r2SCAN gives Li₃MoO₄ (space group Pmmn, no. 59) a free path beyond which half of the heat is carried at 300 K by the Boltzmann equation in r2SCAN of 40.5 nm and a share of the heat-carrying phonons' scattering that is by four-phonon collisions at 300 K by the Boltzmann equation in r2SCAN of 6.4 %. r²SCAN+rVV10 predicts that tin ditelluride (SnTe₂) (space group P3̄m1, no. 164) has a free path beyond which half of the heat is carried at 300 K by the Boltzmann equation in r2SCAN of 13.2 nm and a share of the heat-carrying phonons' scattering that is by four-phonon collisions at 300 K by the Boltzmann equation in r2SCAN of 7.0 %. r2SCAN gives Y4Ga2O (space group P21/m) a free path beyond which half of the heat is carried at 300 K by the Boltzmann equation in r2SCAN of 18.5 nm and a share of the heat-carrying phonons' scattering that is by four-phonon collisions at 300 K by the Boltzmann equation in r2SCAN of 11.8 %. r2SCAN predicts that GdBiTe (space group P4/nmm, no. 129) has a free path beyond which half of the heat is carried at 300 K by the Boltzmann equation in r2SCAN of 15.3 nm, a share of the heat-carrying phonons' scattering that is by four-phonon collisions at 300 K by the Boltzmann equation in r2SCAN of 11.9 % and a share of the lattice thermal conductivity in r2SCAN at 300 K that is left in grains of 50 nm of 72.1 %.